Calculated properties

CaxY1−xVO3 (x = 0.875) (space group Pnma), chemically disordered alloy / r2SCAN+U / E_form -3.0 eV per atom
cubic CaCu2In (space group Fm-3m) / GGA-PBEsol / minimum optical phonon frequency ω_min at the Γ point (imaginary modes negative) 74.89 cm⁻¹
cristobalite-type BAsO4 (space group I-4), (112) surface, outermost layer O, subsurface BAs, from the bulk band edges / HSE / valence band maximum below the vacuum level 11.8 eV
hexagonal LaCo4B (space group P6/mmm) / r²SCAN / bulk modulus B0 138 GPa
monoclinic Li2SnS3 (space group C2/c), hole carriers / r2SCAN + SOC / Seebeck coefficient at 300 K and a carrier concentration of 1e+18 cm⁻³ 695 μV/K / Seebeck coefficient at 300 K and a carrier concentration of 1e+19 cm⁻³ 497 μV/K / Seebeck coefficient at 300 K and a carrier concentration of 1e+20 cm⁻³ 301 μV/K / Seebeck coefficient at 300 K and a carrier concentration of 1e+21 cm⁻³ 118 μV/K
a-Si4N2O5, nitrogen vacancy defect, mean over sites, Fermi level at the valence band's top, against N2 molecules / r²SCAN (remark: the same calculation in HSE06 failed its lab check in oxides; a learned potential made the glass; a lower structure may be missing) / formation energy in charge state +2 2.30 eV / formation energy in charge state +1 1.71 eV / formation energy in charge state 0 3.70 eV / formation energy in charge state -1 6.32 eV
orthorhombic La4Rh3Cu (space group Pmm2) / r²SCAN / shortest Rh–Cu bond length 2.70 Å / shortest La–Rh bond length 2.89 Å
orthorhombic CaSnSeS (space group Pmm2), hole carriers / r2SCAN + SOC (remark: The undoped crystal's own electrons and holes change the coefficient by 10 μV/K or more up to 10¹⁸ per cm³ at 300 K, up to 10¹⁹ at 600 K and up to 10¹⁹ at 900 K, and the second set's often at heavier doping and lower temperature too. Those values hang on the gap, and on giving electrons and holes the same relaxation time. r2SCAN usually makes a gap too narrow. HSE06 gives these bands a gap of 0.13 eV) / maximum power factor divided by relaxation time at 300 K 3.6 ×10¹⁰ W/(m K² s) / maximum power factor divided by relaxation time at 600 K 17 ×10¹⁰ W/(m K² s) / maximum power factor divided by relaxation time at 900 K 39 ×10¹⁰ W/(m K² s)
trigonal ZrPt2Se6 (space group P-3m1) / HSE06+D3(BJ) / volume 21 Å³ per atom
monoclinic Pu2N2F (space group C2/m) / r²SCAN / principal component of the electric field gradient at the nitrogen site -0.169 ×10²¹ V/m² / EFG asymmetry (N) 0.27 / unsigned quadrupole coupling constant (QCC) of N 0.084 MHz / highest nuclear quadrupole resonance frequency of nitrogen 0.068 MHz / principal component of the electric field gradient at the fluorine site -1.78 ×10²¹ V/m² / EFG asymmetry (F) 0.28
trigonal GdYCF2 (space group P3m1) / r2SCAN shifted to the HSE06 gap / ordinary refractive index at 589 nm 3.49 / index of refraction along c at a wavelength of 589 nm 2.63
Sb2S2Te, two-dimensional crystal, two layers, parallel, S over Sb / TASK / computed minimum direct band gap 1.583 eV
monoclinic ZrGe3S2Se6 (space group Pm) / rVV10 / E_form -0.4 eV per atom
tetragonal Cs4Sr3F10 (space group I4/mmm) / r²SCAN / average Bader charge of Cs 0.91 e / average Bader charge of Sr 1.69 e / average Bader charge of F -0.87 e
GdNi7O12 (space group Im-3) / r2SCAN+U / electronic density of states at the Fermi level N(EF) 0.16 per eV per atom
orthorhombic GaRhS3 (space group Pnma), at 600 K / r²SCAN / median speed of the phonons responsible for heat conduction along the easiest heat-flow direction 2.2 km/s / median relaxation time τ of the heat carriers in the direction of maximum thermal conductivity 14 ps
zinc-blende InP (space group F-43m), on the r2SCAN+rVV10 structure / HSE06 with spin-orbit coupling / computed lowest direct bandgap 1.38 eV; vs experiment: band gap 1.42 eV (zincblende, direct)
orthorhombic PdAu5Zn6 (space group Immm) / r²SCAN / average atomic basin volume of palladium from Bader analysis 17.2 Å³ / average atomic basin volume of gold from Bader analysis 19.8 Å³ / average atomic basin volume of zinc from Bader analysis 11.3 Å³
trigonal CGe2Si5 (space group P3m1) / HSE / density of states within about 0.2 eV of the Fermi energy 0.031 states/eV per atom
half-Heusler MgPdSb, (111) surface, outermost layer Sb, subsurface Pd and, on the other side, outermost layer Mg, subsurface Pd / r²SCAN / mean surface energy γ 0.91 J/m² / mean direction-averaged surface stress (tensile positive) -1.1 N/m
orthorhombic MgCu5Ga7 (space group Imm2) / r²SCAN / n(Cu 3d) per atom summed over filled states 9.7 / Cu 3d-band center vs. EF (occupied states) -3.83 eV / n(Ga 4s) per atom summed over filled states 1.2 / Ga 4s-band center vs. EF (occupied states) -6.63 eV / n(Ga 4p) per atom summed over filled states 2.4 / Ga 4p-band center vs. EF (occupied states) -4.25 eV
tetragonal KIrSi (space group P4/nmm) / optB86b-vdW / magnetic moment 0.0 μB/atom
orthorhombic Ba4BiScTi4O15 (space group Cmmm) / r2SCAN + SOC / hole-band spin splitting 0.00 meV / valence-band linear Rashba/Dresselhaus spin-splitting coefficient 0.00 eV Å / spin-orbit-induced spin splitting in the conduction band 0.00 meV / CB spin-splitting coefficient α 0.00 eV Å
monoclinic Sr2Fe2Si2C (space group C2/m) / r²SCAN / average Bader charge of Sr 1.37 e / average Bader charge of Fe -0.13 e / average Bader charge of Si -0.64 e / average Bader charge of C -1.22 e